First-principles data

At the HSE06+D3 level, C4H4Cl2HgN2O [P21/c] (P = 1.5 GPa) shows an a of 10.09 Å, a b-axis length of 4.164 Å, a c-axis length of 16.64 Å, a density of 3.492 g/cm^3, an average nearest-neighbour interatomic distance of 1.384 Å and a shortest C–X distance (X in the first shell) of 1.077 Å.